With r²SCAN, we obtain for cubic Fe1 Ir1 Mn1 Si1 [F4̄3m, No. 216] a net magnetic moment of 0.00 μB/formula unit.